Simulation summary

- orthorhombic SrRuO3: r2SCAN net moment 2.0 μB per formula unit